With DFT-r2SCAN, we obtain for TiMnP in P-62m an absorption of a small sphere in water (400 to 700 nm) of 14 μm²/μm³ and an absorption of a small sphere in water (700 to 1350 nm) of 4.4 μm²/μm³. With r²SCAN+rVV10, we obtain for NbRb<sub>2</sub>Se<sub>2</sub>S in C2/m a mean Bader basin volume (Rb) of 29.7 Å³, a mean Bader basin volume (Nb) of 16.3 Å³, a mean Bader basin volume (Se) of 46.6 Å³ and a mean Bader basin volume (S) of 34.0 Å³. With r²SCAN+rVV10, we obtain for the (110) In<sub>2</sub>SeS<sub>2</sub> surface in I4<sub>1</sub>md (terminated by In over half a plane of S and Se, from the bulk band edges) a surface electron affinity of 3.95 eV. With DFT-PBEsol, we obtain for D0a Pt<sub>3</sub>Nb (+1% biaxial strain in the (001) plane, other dimensions held) a density of states within about 0.2 eV of the Fermi level of 0.608 states/eV per atom, an energy relative to the unstrained cell of 5.822 meV/atom and a mean in-plane stress, positive in tension of 6.124 GPa. With DFT-r2SCAN, we obtain for BiSnBa<sub>4</sub> in I4<sub>1</sub>/amd an electrons per atom (filled shells, Bi 6s) of 1.8, a band centre from the Fermi level (filled shells, Bi 6s) of -10.63 eV, an electrons per atom (filled shells, Bi 6p) of 4.9 and a band centre from the Fermi level (filled shells, Bi 6p) of -2.21 eV. With r²SCAN+rVV10, we obtain for La<sub>7</sub>GeP<sub>5</sub> in C2/m a bulk modulus of 59 GPa. Calculations on VMo6 in R-3m with DFT-PBEsol (remark: without LO-TO splitting) yield a top optical phonon of 262 cm⁻¹. With DFT-PBEsol, we obtain for ordered Ga<sub>2.5</sub>In<sub>1.5</sub>N<sub>3</sub>As in P3m1 a density of 6.278 g/cm³, a mean distance to the nearest neighbour of 2.055 Å, a lattice constant a of 3.310 Å, a lattice constant c of 25.85 Å and a mean distance from the In site to its first shell of neighbours of 2.162 Å.